First-principles data

ScZrIrCu in F-43m, no. 216; r2SCAN; states at the Fermi level per eV per atom of its element (Sc 3d) 0.52; states at the Fermi level per eV per atom of its element (Zr 4d) 1.11; states at the Fermi level per eV per atom of its element (Ir 5d) 0.43; states at the Fermi level per eV per atom of its element (Cu 3d) 0.16
WPtAu in P4/nmm, no. 129; r2SCAN; states at the Fermi level per eV per atom of its element (W 5d) 0.53; states at the Fermi level per eV per atom of its element (Pt 5d) 0.28; states at the Fermi level per eV per atom of its element (Au 5d) 0.11
Lu2Ni3B6 in Cmmm, no. 65; r2SCAN; states at the Fermi level per eV per atom of its element (Lu 5d) 0.43; states at the Fermi level per eV per atom of its element (Lu 4f) 0.005; states at the Fermi level per eV per atom of its element (Ni 3d) 0.56; states at the Fermi level per eV per atom of its element (B 2p) 0.17
La2Pd6Zn in P-3m1, no. 164; r2SCAN; states at the Fermi level per eV per atom of its element (La 5d) 0.34; states at the Fermi level per eV per atom of its element (La 4f) 0.036; states at the Fermi level per eV per atom of its element (Pd 4d) 0.085; states at the Fermi level per eV per atom of its element (Zn 3d) 0.008
La2SiBC in P21/m; r2SCAN; states at the Fermi level per eV per atom of its element (La 5d) 0.83; states at the Fermi level per eV per atom of its element (La 4f) 0.082; states at the Fermi level per eV per atom of its element (Si 3p) 0.29; states at the Fermi level per eV per atom of its element (B 2p) 0.18; states at the Fermi level per eV per atom of its element (C 2p) 0.28
CrRh6Ir2 in C2/m; r2SCAN; states at the Fermi level per eV per atom of its element (Cr 3d) 0.92; states at the Fermi level per eV per atom of its element (Rh 4d) 1.00; states at the Fermi level per eV per atom of its element (Ir 5d) 1.07
MgHf2MnIr2Al2 in P-4m2, no. 115; r2SCAN; states at the Fermi level per eV per atom of its element (Hf 5d) 0.19; states at the Fermi level per eV per atom of its element (Mn 3d) 0.54; states at the Fermi level per eV per atom of its element (Ir 5d) 0.077; states at the Fermi level per eV per atom of its element (Al 3p) 0.066
CaPd2Zn3 in P6/mmm, no. 191; r2SCAN; states at the Fermi level per eV per atom of its element (Ca 3d) 0.45; states at the Fermi level per eV per atom of its element (Pd 4d) 0.16; states at the Fermi level per eV per atom of its element (Zn 3d) 0.009
Y2RuSn in P4/mmm; r2SCAN; states at the Fermi level per eV per atom of its element (Y 4d) 0.26; states at the Fermi level per eV per atom of its element (Ru 4d) 0.35; states at the Fermi level per eV per atom of its element (Sn 5s) 0.086; states at the Fermi level per eV per atom of its element (Sn 5p) 0.43
LuNiGa2 in Cmcm, no. 63; r2SCAN; states at the Fermi level per eV per atom of its element (Lu 5d) 0.49; states at the Fermi level per eV per atom of its element (Lu 4f) 0.002; states at the Fermi level per eV per atom of its element (Ni 3d) 0.29; states at the Fermi level per eV per atom of its element (Ga 4s) 0.020; states at the Fermi level per eV per atom of its element (Ga 4p) 0.21
Ba2MnPt3Sn4 in P-4m2, no. 115; r2SCAN; states at the Fermi level per eV per atom of its element (Ba 5d) 0.43; states at the Fermi level per eV per atom of its element (Mn 3d) 0.39; states at the Fermi level per eV per atom of its element (Pt 5d) 0.26; states at the Fermi level per eV per atom of its element (Sn 5s) 0.035; states at the Fermi level per eV per atom of its element (Sn 5p) 0.49
WRh2Zn in P4/mmm, no. 123; r2SCAN; states at the Fermi level per eV per atom of its element (W 5d) 0.73; states at the Fermi level per eV per atom of its element (Rh 4d) 0.45; states at the Fermi level per eV per atom of its element (Zn 3d) 0.015